Calculated properties

Q: What does HSE06 + spin-orbit coupling give for n-type carriers in rhombohedral In6 Mo1 O12 (space group R$\bar{3}$, No. 148)?
A: The largest ratio of power factor to scattering time at 300 K is 11 ×10¹⁰ W/(m K² s), the largest ratio of power factor to scattering time at 600 K is 12 ×10¹⁰ W/(m K² s) and the largest ratio of power factor to scattering time at 900 K is 12 ×10¹⁰ W/(m K² s).

Q: What does r2SCAN give for orthorhombic In11 Ni6 Pr5 (space group Cmmm, No. 65)?
A: The ρλ along the worst axis is 80.3 ×10⁻¹⁶ Ω m².

Q: What does r²SCAN+rVV10 give for BaGdAuSe3 (space group Cmcm)?
A: The Gd-projected spin moment magnitude from a calculation with spin-orbit coupling is 6.95 μB.

Task: estimate the r2SCAN result for tetragonal O12 Sb4 Sn1 (space group I4/mmm, No. 139).
Answer: shear elastic modulus 85.5 GPa, elastic modulus 218 GPa, Poisson's ratio σ 0.28, mass density 6.11 g/cm^3, K 163 GPa and A^U 1.5

Q: What does r²SCAN+rVV10 give for HgIn6Te4 (space group P-1)?
A: The bulk modulus B is 36 GPa.

Q: What does r²SCAN+rVV10 give for Ge$_{0.37}$Te$_{0.63}$ glass (remark: a learned potential made the glass; its conductivities tend to be high)?
A: The glass-limit thermal conductivity at 300 K from Cahill's formula is 0.27 W/m·K, the κ$_{min}$ (Cahill-Pohl, high-T limit) is 0.27 W/m·K, the longitudinal sound velocity is 2.38 km s⁻¹ and the transverse sound speed c$_{T}$ is 1.29 km s⁻¹.

Task: estimate the r2SCAN result for orthorhombic N2 Pt1 Rh1 Sr2 (space group Pmmm, No. 47).
Answer: real part of the dielectric function at 633 nm -0.32 and imaginary part of the relative permittivity at 633 nm 3.9

Q: What does r²SCAN+rVV10 give for the tetragonal N4 Y1 Zr4 (100) surface (space group I4/m, No. 87)?
A: The work function is 2.78 eV.

Q: What does r²SCAN + spin-orbit coupling give for rhombohedral magnesium thiogallate (space group R$\bar{3}$m, No. 166)?
A: The VB spin splitting is 0.00 meV, the linear-in-k valence-band spin-splitting parameter is 0.00 eV Å, the magnitude of the conduction-band spin splitting is 0.00 meV and the spin-splitting parameter α of the conduction band is 0.00 eV Å.

Q: What does r2SCAN give for Al$_{0.83}$Ta$_{0.17}$O$_{1.67}$ glass (remark: a learned potential made the glass)?
A: The static k value is 10.793.

Task: estimate the PET-OMat-S (machine-learned potential) result for rhombohedral Cu1 Ga1 Sr2 (space group R3m, No. 160).
Answer: average volume per atom 33.6 Å^3/atom

Q: What does r²SCAN+U+rVV10 give for Rb6Mn2CrCl12 (space group I4/mmm)?
A: The transport spin polarisation is 100 %.